DFT results

compound, space group, system, functional, TC (magnetic force theorem) [K]
Co2HfSi, Fm-3m, transition: Curie, "PBE force theorem, Monte Carlo", 421